DFT results

Compound; Space group; System; Functional; Remark; Result
TiNbMnFe; P4mm; -; DFT (r2SCAN); -; "3d orbital population per Ti atom (occupied states) 2.9; occupied Ti 3d band center relative to the Fermi level -1.91 eV; 4d orbital population per Nb atom (occupied states) 4.3; occupied Nb 4d band center relative to the Fermi level -2.69 eV; 3d orbital population per Mn atom (occupied states) 6.0; occupied Mn 3d band center relative to the Fermi level -1.57 eV"
ScRh4Si2; Pnma; (210) surface; DFT (r2SCAN); -; workfunction 3.93 eV
scandium telluride Sc9Te2; No. 36; -; DFT (r2SCAN); -; "3d orbital population per Sc atom (occupied states) 1.9; occupied Sc 3d band center relative to the Fermi level -0.95 eV; 5s orbital population per Te atom (occupied states) 1.7; occupied Te 5s band center relative to the Fermi level -12.77 eV; 5p orbital population per Te atom (occupied states) 4.6; occupied Te 5p band center relative to the Fermi level -4.59 eV"
strontium ruthenium oxide Sr3Ru4O12; No. 139; -; DFT (r2SCAN); -; "mean Bader atomic volume of strontium 14.9 Å³; mean Bader atomic volume of ruthenium 10.2 Å³; mean Bader atomic volume of oxygen 12.3 Å³"
calcite-type GaBO3; -; single point on the r2SCAN geometry; r2SCAN0; -; calculated minimum vertical gap between the valence and conduction bands 7.53 eV
lithium scandium gallium telluride Li2ScGaTe4; No. 82; -; DFT-PBEsol; -; "elastic stiffness coefficient c33 35.94 GPa; elastic stiffness coefficient c44 9.03 GPa; Poisson's ratio ν_H in the Hill approximation 0.381; longitudinal sound velocity v_l (polycrystalline) 2.910 km s⁻¹; polycrystalline shear wave velocity 1.276 km s⁻¹; θ_D from the mean sound velocity 136.3 K"
titanium indium carbide Ti2InC; No. 166; -; DFT (r2SCAN); -; "plasma energy 3.67 eV; v_F,rms 4.97 ×10⁵ m/s; interconnect figure of merit ρλ 18.5 ×10⁻¹⁶ Ω m²; minimum plasma energy ħω_p 2.15 eV; highest plasma frequency ω_p in any direction 4.23 eV; ρ_0λ along the best axis 13.8 ×10⁻¹⁶ Ω m²"
Tl2Mn2O7; Fd-3m; -; r2SCAN+U; -; "avg. Bader charge (Tl) 1.70 e; avg. Bader charge (Mn) 2.04 e; avg. Bader charge (O) -1.07 e"
hafnium molybdenum selenide HfMo4Se10; No. 164; using the HfSn4Se10 cell parameters; r2SCAN+rVV10; doubtful: two programs disagree under rVV10; net spin moment 0.54 μB per atom
junction between β-Ga1.5Al0.5O3 and β-In0.25Al0.75GaO3 (substrate: β-In0.25Al0.75GaO3(−201)); -; -; a dielectric-dependent hybrid+SOC; this method failed a lab check: barrier for holes; valence band offset E_v(β-Ga1.5Al0.5O3) − E_v(β-In0.25Al0.75GaO3) -0.072 eV
K2Zn4Mn2Si4O15; No. 44; -; r2SCAN+U; -; energy separation to the next valence band of the same spin 0.00 eV
CdAl4Sb4S; R3m; Li on Cd's site; DD-RSH-CAM; -; "acceptor ionization energy (-/0) 0.05 eV; (-/0) acceptor level below the conduction band 1.40 eV"
barium arsenide BaAs2; No. 7; holes; r2SCAN+SOC; The undoped crystal's own electrons and holes change the coefficient by 10 μV/K or more up to 10¹⁹ per cm³ at 600 K and up to 10²⁰ at 900 K, and the second set's often at heavier doping and lower temperature too. Those values, of which some even have their sign reversed, hang on the gap, and on giving electrons and holes the same relaxation time. r2SCAN usually makes a gap too narrow. HSE06 gives these bands a gap of 0.82 eV; "peak thermoelectric power factor per relaxation time at 300 K 14 ×10¹⁰ W/(m K² s); peak thermoelectric power factor per relaxation time at 600 K 23 ×10¹⁰ W/(m K² s); peak thermoelectric power factor per relaxation time at 900 K 29 ×10¹⁰ W/(m K² s)"
Sr3Co2CmO8; Cm; -; r2SCAN+U; -; "plasma energy 2.42 eV; v_F,rms 7.16 ×10⁵ m/s; interconnect figure of merit ρλ 62.0 ×10⁻¹⁶ Ω m²; minimum plasma energy ħω_p 0.51 eV; highest plasma frequency ω_p in any direction 3.00 eV; ρ_0λ along the best axis 41.0 ×10⁻¹⁶ Ω m²"
C18H6Ca3O12; No. 148; (10-14) surface, O (out of CaO) termination above HCO (out of H2C4O), a half-occupied layer of C4O2, HC3 (out of H2C4O), Ca (out of CaO) and 2 C; r2SCAN+rVV10; -; "energy of occupied surface states above the valence band maximum 1.40 eV; mean in-plane tensile surface stress -0.1 N/m"
C22H16CuN10O6; P-1; -; r2SCAN+rVV10 shifted to the HSE06 gap; -; "lowest photon energy with direct absorption coefficient α_dir ≥ 1 μm⁻¹ 4.05 eV; calculated energy difference ΔE (absorption onset minus band gap) 0.98 eV; lowest photon energy with direct absorption coefficient α_dir ≥ 10 μm⁻¹ 4.19 eV; α_direct at λ = 589 nm 0.00 per μm; theoretical maximum power conversion efficiency of a 0.5 μm thick solar cell from direct absorption 0.3 %"